First-principles data

MACE-MPA-0 (machine-learned potential) predicts that a neutral Nb vacancy (next to 3 Mo, 6 Nb, 1 Ta and 4 W) in TaNb3W3Mo [R3m] (32-atom cell, from the pure elements) has a ΔE_f of 3.7 eV.

r2SCAN meta-GGA predicts that CaO₆Pb₂Ra₃ [P3̄m1] has an energy above the hull (EAH) of 0.0 meV per atom, a cohesive energy (E_coh) of 4.73 eV per atom, a theoretical density of 8.24 g/cc and a DFT+SOC formation energy of -2.279 eV per atom.

r²SCAN+U gives CaCeF₆Na [P3] an energy above the hull (EAH) of 0.0 meV per atom and a theoretical density of 4.48 g/cc.

r2SCAN meta-GGA predicts that IrO₆SrTe(101̄1) surface [P312] (terminated by 2 O, with Ir beneath) has a work function of 4.8 eV.

r2SCAN meta-GGA predicts that Bi₂Li₃Tb [P3̄m1] has a real permittivity ε′ at 633 nm of 10 and an imaginary part of the dielectric constant at a wavelength of 633 nm of 17.

r2SCAN meta-GGA gives Rb2BaZn3F12 [R-3m] a cell volume per atom of 16 Å³/atom.

r2SCAN meta-GGA gives Na3Mn2P3 [P21] a maximum atomic magnetic moment μ_max of 3.76 μ_B and a μ_0M_s of 0.00 T.

r2SCAN meta-GGA gives zincblende cadmium(II) sulfide (T/K = 300) an ω at 50% κ_ph accumulation of 37 cm-1 and an ω at 90% κ_ph accumulation of 71 cm-1.

r2SCAN meta-GGA gives Cu₃Sn₄ [C2/m] (+2.25% shear, axes [100] and [010]) a minimum optical phonon frequency ω_min at the Γ point (imaginary modes negative) of 67.07 cm-1.

r²SCAN+rVV10 with HSE06 band edges gives hexagonal AlN(112̄0) covered by CrSi2-type TaGe₂(101̄1) (remark: this method failed a lab check: a barrier's change between two metals on one substrate) an electron Schottky barrier of 2.55 eV and a hole Schottky barrier of 3.09 eV.

r2SCAN meta-GGA predicts that CeNi₅ [P6/mmm] has a Ce 5d partial density of states at the Fermi level per eV per Ce atom of 0.35, a Ce 4f partial density of states at the Fermi level per eV per Ce atom of 0.95 and a Ni 3d partial density of states at the Fermi level per eV per Ni atom of 0.61.

r²SCAN+rVV10 gives AmBr₆Cs₂Na [Fm3̄m] a Cs 5p orbital occupancy per atom of 6.0, a normalized first moment of the occupied Cs 5p projected density of states about the VBM of -7.58 eV, an Am 6d orbital occupancy per atom of 2.0, an Am 5f orbital occupancy per atom of 6.3, a normalized first moment of the occupied Am 5f projected density of states about the VBM of -0.74 eV and a Br 4p orbital occupancy per atom of 5.5.

DFT (PBEsol) predicts that Rb2VMnF6 [Fm-3m] has a minimum optical phonon frequency ω_min at the Γ point (imaginary modes negative) of 91.62 cm-1.

r²SCAN+rVV10 predicts that F₂O₄SnTe [Pbcn] has an E_form of -1.7 eV per atom.

r²SCAN+rVV10 predicts that Cl₆LiPu [P3̄1m] has a m_e* of 18.00 m₀.

DFT (PBEsol) predicts that CuGe2As3 [Imm2] has an electronic DOS in a window of about ±0.2 eV centered on the Fermi energy of 0.117 states/eV per atom, a Hill shear modulus of 36.60 GPa, a polycrystalline Young's modulus (Hill) of 93.87 GPa, a Voigt-Reuss-Hill Poisson ratio ν_VRH of 0.282, a polycrystalline longitudinal sound velocity of 4.690 km s⁻¹ and a S-wave velocity of the polycrystalline material of 2.582 km s⁻¹.

r2SCAN meta-GGA gives LaPtCu4 [P-6m2] a C11 of 177 GPa, a C12 of 101 GPa, a C13 of 89.9 GPa, a C33 of 214 GPa and a C44 of 35.0 GPa.

r2SCAN meta-GGA predicts that In₂Sr₃Zn₃ [Cmcm] has an average Bader volume of Sr of 22.1 Å^3, an average Bader volume of Zn of 29.6 Å^3 and an average Bader volume of In of 33.9 Å^3.

r2SCAN meta-GGA gives NaGaSi2O6 [C2/c] an O 2p orbital occupancy per atom of 5.1 and a normalized first moment of the occupied O 2p projected density of states about the VBM of -2.52 eV.

r²SCAN+rVV10 with HSE06 band edges predicts that monoclinic Y₂Si₂O₇(110) covered by body-centered cubic Nb(110), fit 2 (remark: this method failed a lab check: a barrier's change between two metals on one substrate) has an electron Schottky barrier of 1.51 eV and a hole Schottky barrier of 5.10 eV.

DFT (PBEsol) predicts that Au₇Co [Fm3̄m] (remark: not the ground state) has a cell volume per atom of 16 Å³/atom.

DFT (PBEsol) gives KAlSi [P63/mmc] a minimum optical phonon frequency ω_min at the Γ point (imaginary modes negative) of 67.10 cm-1.

r2SCAN meta-GGA predicts that dilithium metasilicate [Cmc2₁] has an electron polaron coupling constant α of 2.08, an electron polaron binding energy of 196 meV, a polaron-renormalized electron effective mass of 0.84 m₀, a Fröhlich α (holes) of 4.62, a h⁺ polaron binding energy of 452 meV and a polaron-renormalised hole mass of 9.8 m₀.

r2SCAN meta-GGA gives KCu4AsS4 [P21] a hole mass along an axis tilted 5° from [101] of 1.5 m₀, a b-axis hole mass m_h,b of 1.6 m₀ and a hole mass along an axis tilted 17° from [101̄] of 4.5 m₀.